CuSeO₃ (C2/m, No. 12) | r2SCAN+rVV10 | unit cell volume (20 atoms): 275.0 Å³
Cs₁₂Ag₆Bi₅AuCl₃₆ (C2/m, No. 12) | DFT-HSE06 | unit-cell volume (120 atoms): 3900 Å³ | volume per atom: 32.50 Å³
V₄Cr₅ (I4/mmm, No. 139) | PET-OMat-S (machine-learned potential) | unit cell volume (Z = 2): 221.2 Å³ | volume per atom: 12.29 Å³
SrGa3Al9O19 (P63/mmc) | DFT-r2SCAN | volume of the conventional unit cell: 605.4 Å³ | number of atoms in the cell: 64
ZrTaGa₄ (Pmmm, No. 47) | DFT-r2SCAN | volume of the unit cell (12 atoms): 201.1 Å³
Sn₃GeSi (R3m, No. 160) | DFT-PBE | unit cell volume (hexagonal axes): 913.5 Å³ | number of formula units Z: 6
Fe₂Co (P3̄m1, No. 164) | SevenNet-l3i5 (machine-learned potential) | unit cell volume (Z = 2): 70.37 Å³
Nd2CuO4 (I4/mmm) | PET-OMat-S (machine-learned potential) | volume of the unit cell: 194.6 Å³ | number of atoms in the cell: 14 | volume per atom: 13.90 Å³